Task: estimate the DFT (r2SCAN) result for Na2LiScF6 in #14.
Answer: mean atomic volume 11.6 Å3/atom

Q: What does r2SCAN+rVV10 give for Sn3MoO6 in #182?
A: The mean atomic volume is 16.4 Å3/atom.

Q: What does HSE03 give for Mg2Ge2S3Te3 in #8?
A: The computed band gap is 0.00 eV.

Q: What does DFT (r2SCAN) give for BaPt4Al4 in #87?
A: The single-crystal elastic constant C16 is 3.4 GPa.

Task: estimate the DFT (r2SCAN) result for TaNbMo2 in #225.
Answer: partial DOS of Ta 5d states at EF per eV and Ta atom 0.34, partial DOS of Nb 4d states at EF per eV and Nb atom 0.35 and partial DOS of Mo 4d states at EF per eV and Mo atom 0.51

Q: What does DFT (r2SCAN) give for hexagonal GdPdAl?
A: The partial DOS of Gd 5d states at EF per eV and Gd atom is 0.69, the partial DOS of Gd 4f states at EF per eV and Gd atom is 0.043, the partial DOS of Pd 4d states at EF per eV and Pd atom is 0.17 and the partial DOS of Al 3p states at EF per eV and Al atom is 0.54.

Task: estimate the GFN1-xTB (tight binding) result for NbMo3Se7Te in #156 (ε_biax = -1% in the (0001) plane).
Answer: density of electronic states g(E) within roughly 0.4 eV on either side of the Fermi level 0.375 states/eV per atom, ΔE vs. the undeformed cell 1.664 meV atom⁻¹ and average in-plane normal stress (+ tensile, − compressive) -1.379 GPa

Q: What does rMS-RPBEl give for the Sn_Ge defect (next to 3 Cu and 6 Sc) in ScCuGe in #157 (substitution level 1/9)?
A: The density of electronic states g(E) within roughly 0.4 eV on either side of the Fermi level is 0.221 states/eV per atom.